K4HgSb2 (R-3m) by HSE06 → computed band gap Eg 1.52 eV
orthorhombic YSbO3 (Pnma, #62) by r²SCAN → magnetic moment per atom 0.00 μ_B/atom
rhombohedral BiAgSe2 (R-3m, #166), holes by r2SCAN + spin-orbit coupling (remark: The undoped crystal's own electrons and holes change the coefficient by 10 μV/K or more up to 10¹⁸ per cm³ at 300 K, up to 10¹⁹ at 600 K and up to 10²⁰ at 900 K, and the second set's often at heavier doping and lower temperature too. Those values hang on the gap, and on giving electrons and holes the same relaxation time. r2SCAN usually makes a gap too narrow. HSE06 gives these bands a gap of 0.38 eV) → (S²σ/τ)_max at T = 300 K 49 ×10¹⁰ W/(m K² s), (S²σ/τ)_max at T = 600 K 130 ×10¹⁰ W/(m K² s), (S²σ/τ)_max at T = 900 K 190 ×10¹⁰ W/(m K² s)
Na3AgO2 (Ibam), interstitial O, in the growth that favours it most by r2SCAN with HSE06 band edges (remark: further charges may be stable) → defect formation energy E^f for a mid-gap Fermi level 1.49 eV
tetragonal GaPd2Ta (P4/mmm, #123) by PBEsol (remark: doubtful) → ħω_p,c 5.477 eV, ρ0λ along c 11.56 10⁻¹⁶ Ω m²
L12 Pd3Fe (Pm-3m, #221), Cu at the Pd position, 1/24 substitution by HSE06 → electronic DOS in a window of about ±0.4 eV centered on the Fermi energy 0.350 states/eV per atom, spin polarization near the Fermi level -21.89 %, net spin magnetic moment per cell 36.19 μ_B, largest on-site spin moment 3.833 μ_B
La2CF (R3m) by r²SCAN → shortest La–C bond length 2.59 angstrom, shortest La–F bond length 2.81 angstrom
rhombohedral Bi2Se2S (R3m, #160) by r2SCAN and r2SCAN+rVV10 → no 4.053, refractive index nc (E ∥ c) 3.131
La4Mg (I4/mmm) by r²SCAN → magnetic moment per atom 0.12 μ_B/atom
trigonal GaSrGeH (P3m1, #156), holes by r2SCAN + spin-orbit coupling (remark: The undoped crystal's own electrons and holes change the coefficient by 10 μV/K or more up to 10¹⁸ per cm³ at 900 K, and the second set's often at heavier doping and lower temperature too. Those values hang on the gap, and on giving electrons and holes the same relaxation time. r2SCAN usually makes a gap too narrow. HSE06 gives these bands a gap of 0.97 eV) → thermopower at 600 K for a doping level of 1e+18 cm⁻³ 524 uV/K, thermopower at 600 K for a doping level of 1e+19 cm⁻³ 332 uV/K, thermopower at 600 K for a doping level of 1e+20 cm⁻³ 165 uV/K, thermopower at 600 K for a doping level of 1e+21 cm⁻³ 65 uV/K
La2Cu2O2TeS (P4mm), S vacancy by r2SCAN with HSE06 band edges (remark: further charges may be stable) → zero-phonon line energy E_ZPL for capture of a hole by the defect with charge -2 1.68 eV, Franck–Condon shift for hole capture at charge -2 0.38 eV, mean phonon energy ħω for hole capture at q = -2 21 meV, lower-bound Huang-Rhys factor for capture of a hole by the defect with charge -2 18.4, classical barrier height Eb for nonradiative h⁺ capture at q = -2 1.10 eV, Eem (radiative h⁺ capture, initial charge -2) 1.30 eV
ZrCuSiAs-type ZnLaAsO, electron carriers by HSE06 + spin-orbit coupling → maximum power factor divided by relaxation time at 600 K with a Seebeck coefficient magnitude of at least 100 μV/K 8.3 ×10¹⁰ W/(m K² s), maximum power factor divided by relaxation time at 900 K with a Seebeck coefficient magnitude of at least 100 μV/K 18 ×10¹⁰ W/(m K² s)
orthorhombic InSr (1 3 1) (Fdd2, #43), Sr-terminated, with Sr and In beneath by r²SCAN → work function Φ 2.83 eV
hexagonal Pd5K (P6/mmm, #191) by r²SCAN → atomic volume 18.6 Å3/atom
monoclinic Cs5F4Cl (C2/m, #12) by r2SCAN+D3(BJ)-ATM (remark: doubtful) → hole effective mass mh* harmonically averaged over directions 5.407 m_e
tetragonal Ga2TeSe2 (I4_1md, #109) by GW (G0W0 from r2SCAN) → computed band gap Eg 2.99 eV